{"compound": "Ir4SrGe6", "space_group": "I-42m, no. 121", "method": "r²SCAN", "imaginary part of the interband dielectric function at 0.5 eV": 27, "imaginary part of the interband dielectric function at 0.75 eV": 9.0, "imaginary part of the interband dielectric function at 1 eV": 6.2, "imaginary part of the interband dielectric function at 1.25 eV": 8.0, "imaginary part of the interband dielectric function at 1.5 eV": 5.6, "imaginary part of the interband dielectric function at 2 eV": 12}
{"compound": "BaPd2Sb2", "space_group": "P4/nmm", "method": "r²SCAN", "imaginary part of the interband dielectric function at 3 eV": 8.4, "imaginary part of the interband dielectric function at 5 eV": 7.8}
{"compound": "RhNiLa3", "space_group": "C2/m, no. 12", "method": "r²SCAN", "imaginary part of the interband dielectric function at 3 eV": 14, "imaginary part of the interband dielectric function at 5 eV": 6.1}
{"compound": "Nb3CS3", "space_group": "P21/m, no. 11", "method": "r²SCAN", "imaginary part of the interband dielectric function at 3 eV": 9.8, "imaginary part of the interband dielectric function at 5 eV": 11}
{"compound": "ScRuRhAl", "space_group": "Pmmm", "method": "r²SCAN", "imaginary part of the interband dielectric function at 3 eV": 12, "imaginary part of the interband dielectric function at 5 eV": 12}
{"compound": "Ga6Ir4Y", "space_group": "P-6m2, no. 187", "method": "r²SCAN", "imaginary part of the interband dielectric function at 3 eV": 12, "imaginary part of the interband dielectric function at 5 eV": 8.9}
{"compound": "SnIn2Rh2", "space_group": "P4/mbm, no. 127", "method": "r²SCAN", "imaginary part of the interband dielectric function at 0.5 eV": 27, "imaginary part of the interband dielectric function at 0.75 eV": 24, "imaginary part of the interband dielectric function at 1 eV": 21, "imaginary part of the interband dielectric function at 1.25 eV": 25, "imaginary part of the interband dielectric function at 1.5 eV": 24, "imaginary part of the interband dielectric function at 2 eV": 18}
{"compound": "Al2AuPdLa", "space_group": "P4/nmm, no. 129", "method": "r²SCAN", "imaginary part of the interband dielectric function at 3 eV": 6.5, "imaginary part of the interband dielectric function at 5 eV": 6.8}
{"compound": "SnIn2Y", "space_group": "P4/mmm, no. 123", "method": "r²SCAN", "imaginary part of the interband dielectric function at 0.5 eV": 84, "imaginary part of the interband dielectric function at 0.75 eV": 64, "imaginary part of the interband dielectric function at 1 eV": 39, "imaginary part of the interband dielectric function at 1.25 eV": 26, "imaginary part of the interband dielectric function at 1.5 eV": 25, "imaginary part of the interband dielectric function at 2 eV": 26}
{"compound": "IrSc3C4", "space_group": "C2/m, no. 12", "method": "r²SCAN", "imaginary part of the interband dielectric function at 0.5 eV": 9.1, "imaginary part of the interband dielectric function at 0.75 eV": 17, "imaginary part of the interband dielectric function at 1 eV": 21, "imaginary part of the interband dielectric function at 1.25 eV": 18, "imaginary part of the interband dielectric function at 1.5 eV": 16, "imaginary part of the interband dielectric function at 2 eV": 12}
{"compound": "Ag5Au2In", "space_group": "Pbam", "method": "r²SCAN", "imaginary part of the interband dielectric function at 0.5 eV": 107, "imaginary part of the interband dielectric function at 0.75 eV": 45, "imaginary part of the interband dielectric function at 1 eV": 20, "imaginary part of the interband dielectric function at 1.25 eV": 10, "imaginary part of the interband dielectric function at 1.5 eV": 5.8, "imaginary part of the interband dielectric function at 2 eV": 7.8}
{"compound": "Mg6Sc2Y", "space_group": "P6/mmm, no. 191", "method": "r²SCAN", "imaginary part of the interband dielectric function at 0.5 eV": 60, "imaginary part of the interband dielectric function at 0.75 eV": 53, "imaginary part of the interband dielectric function at 1 eV": 35, "imaginary part of the interband dielectric function at 1.25 eV": 22, "imaginary part of the interband dielectric function at 1.5 eV": 18, "imaginary part of the interband dielectric function at 2 eV": 13}
{"compound": "SnY3Te2", "space_group": "Immm, no. 71", "method": "r²SCAN+rVV10", "imaginary part of the interband dielectric function at 0.5 eV": 3.6, "imaginary part of the interband dielectric function at 0.75 eV": 1.9, "imaginary part of the interband dielectric function at 1 eV": 3.0, "imaginary part of the interband dielectric function at 1.25 eV": 4.7, "imaginary part of the interband dielectric function at 1.5 eV": 7.1, "imaginary part of the interband dielectric function at 2 eV": 10}
{"compound": "InMnRh2", "space_group": "Fm-3m, no. 225", "method": "r²SCAN", "imaginary part of the interband dielectric function at 3 eV": 13, "imaginary part of the interband dielectric function at 5 eV": 7.6}
{"compound": "La3Pt7Au2", "space_group": "R-3m", "method": "r²SCAN", "imaginary part of the interband dielectric function at 0.5 eV": 78, "imaginary part of the interband dielectric function at 0.75 eV": 61, "imaginary part of the interband dielectric function at 1 eV": 47, "imaginary part of the interband dielectric function at 1.25 eV": 27, "imaginary part of the interband dielectric function at 1.5 eV": 27, "imaginary part of the interband dielectric function at 2 eV": 23}
{"compound": "AgCuRh2Sc4", "space_group": "R-3m, no. 166", "method": "r²SCAN", "imaginary part of the interband dielectric function at 0.5 eV": 90, "imaginary part of the interband dielectric function at 0.75 eV": 28, "imaginary part of the interband dielectric function at 1 eV": 15, "imaginary part of the interband dielectric function at 1.25 eV": 11, "imaginary part of the interband dielectric function at 1.5 eV": 8.3, "imaginary part of the interband dielectric function at 2 eV": 9.2}
{"compound": "Sc2C", "space_group": "Cmcm, no. 63", "method": "r²SCAN", "imaginary part of the interband dielectric function at 0.5 eV": 12, "imaginary part of the interband dielectric function at 0.75 eV": 16, "imaginary part of the interband dielectric function at 1 eV": 14, "imaginary part of the interband dielectric function at 1.25 eV": 12, "imaginary part of the interband dielectric function at 1.5 eV": 11, "imaginary part of the interband dielectric function at 2 eV": 14}
{"compound": "PtY4PS2", "space_group": "P2/m, no. 10", "method": "r²SCAN", "imaginary part of the interband dielectric function at 3 eV": 7.5, "imaginary part of the interband dielectric function at 5 eV": 7.2}
{"compound": "GaInSc4C2", "space_group": "P-6m2, no. 187", "method": "r²SCAN", "imaginary part of the interband dielectric function at 0.5 eV": 15, "imaginary part of the interband dielectric function at 0.75 eV": 21, "imaginary part of the interband dielectric function at 1 eV": 26, "imaginary part of the interband dielectric function at 1.25 eV": 19, "imaginary part of the interband dielectric function at 1.5 eV": 15, "imaginary part of the interband dielectric function at 2 eV": 12}
{"compound": "AlAuAg2", "space_group": "I4/mmm, no. 139", "method": "r²SCAN", "imaginary part of the interband dielectric function at 0.5 eV": 51, "imaginary part of the interband dielectric function at 0.75 eV": 26, "imaginary part of the interband dielectric function at 1 eV": 42, "imaginary part of the interband dielectric function at 1.25 eV": 36, "imaginary part of the interband dielectric function at 1.5 eV": 18, "imaginary part of the interband dielectric function at 2 eV": 14}
{"compound": "RuCoTa", "space_group": "P63/mmc, no. 194", "method": "r²SCAN", "imaginary part of the interband dielectric function at 0.5 eV": 54, "imaginary part of the interband dielectric function at 0.75 eV": 36, "imaginary part of the interband dielectric function at 1 eV": 29, "imaginary part of the interband dielectric function at 1.25 eV": 26, "imaginary part of the interband dielectric function at 1.5 eV": 27, "imaginary part of the interband dielectric function at 2 eV": 30}
{"compound": "AgSr3Ba", "space_group": "Pm-3m, no. 221", "method": "r²SCAN", "imaginary part of the interband dielectric function at 0.5 eV": 47, "imaginary part of the interband dielectric function at 0.75 eV": 30, "imaginary part of the interband dielectric function at 1 eV": 25, "imaginary part of the interband dielectric function at 1.25 eV": 18, "imaginary part of the interband dielectric function at 1.5 eV": 11, "imaginary part of the interband dielectric function at 2 eV": 7.5}
{"compound": "InLa2F2", "space_group": "I4/mmm, no. 139", "method": "r²SCAN", "imaginary part of the interband dielectric function at 0.5 eV": 4.5, "imaginary part of the interband dielectric function at 0.75 eV": 3.7, "imaginary part of the interband dielectric function at 1 eV": 14, "imaginary part of the interband dielectric function at 1.25 eV": 11, "imaginary part of the interband dielectric function at 1.5 eV": 8.7, "imaginary part of the interband dielectric function at 2 eV": 8.0}
{"compound": "Pt4Ni3Si", "space_group": "I4/mmm, no. 139", "method": "r²SCAN", "imaginary part of the interband dielectric function at 0.5 eV": 63, "imaginary part of the interband dielectric function at 0.75 eV": 58, "imaginary part of the interband dielectric function at 1 eV": 54, "imaginary part of the interband dielectric function at 1.25 eV": 38, "imaginary part of the interband dielectric function at 1.5 eV": 29, "imaginary part of the interband dielectric function at 2 eV": 24}
{"compound": "HfN", "space_group": "P63/mmc, no. 194", "method": "r²SCAN", "imaginary part of the interband dielectric function at 0.5 eV": 14, "imaginary part of the interband dielectric function at 0.75 eV": 33, "imaginary part of the interband dielectric function at 1 eV": 33, "imaginary part of the interband dielectric function at 1.25 eV": 29, "imaginary part of the interband dielectric function at 1.5 eV": 29, "imaginary part of the interband dielectric function at 2 eV": 30}
{"compound": "GaCuRhZr", "space_group": "F-43m, no. 216", "method": "r²SCAN", "imaginary part of the interband dielectric function at 0.5 eV": 33, "imaginary part of the interband dielectric function at 0.75 eV": 8.8, "imaginary part of the interband dielectric function at 1 eV": 12, "imaginary part of the interband dielectric function at 1.25 eV": 39, "imaginary part of the interband dielectric function at 1.5 eV": 20, "imaginary part of the interband dielectric function at 2 eV": 9.8}
{"compound": "delta-Pu", "space_group": "Fm-3m", "method": "r²SCAN", "imaginary part of the interband dielectric function at 3 eV": 23, "imaginary part of the interband dielectric function at 5 eV": 9.2}
{"compound": "Al2IrSr", "space_group": "R3m, no. 160", "method": "r²SCAN", "imaginary part of the interband dielectric function at 0.5 eV": 13, "imaginary part of the interband dielectric function at 0.75 eV": 34, "imaginary part of the interband dielectric function at 1 eV": 29, "imaginary part of the interband dielectric function at 1.25 eV": 30, "imaginary part of the interband dielectric function at 1.5 eV": 20, "imaginary part of the interband dielectric function at 2 eV": 10}
{"compound": "Ag2CuSc", "space_group": "I-4m2, no. 119", "method": "r²SCAN", "imaginary part of the interband dielectric function at 0.5 eV": 59, "imaginary part of the interband dielectric function at 0.75 eV": 53, "imaginary part of the interband dielectric function at 1 eV": 34, "imaginary part of the interband dielectric function at 1.25 eV": 17, "imaginary part of the interband dielectric function at 1.5 eV": 12, "imaginary part of the interband dielectric function at 2 eV": 9.8}
{"compound": "Mg3Pt5", "space_group": "Cmmm", "method": "r²SCAN", "imaginary part of the interband dielectric function at 3 eV": 11, "imaginary part of the interband dielectric function at 5 eV": 5.6}
{"compound": "Zn6IrZr2", "space_group": "P-3m1, no. 164", "method": "r²SCAN", "imaginary part of the interband dielectric function at 0.5 eV": 62, "imaginary part of the interband dielectric function at 0.75 eV": 75, "imaginary part of the interband dielectric function at 1 eV": 57, "imaginary part of the interband dielectric function at 1.25 eV": 36, "imaginary part of the interband dielectric function at 1.5 eV": 25, "imaginary part of the interband dielectric function at 2 eV": 19}
{"compound": "GaCu5Ge", "space_group": "Cmcm, no. 63", "method": "r²SCAN", "imaginary part of the interband dielectric function at 3 eV": 13, "imaginary part of the interband dielectric function at 5 eV": 7.0}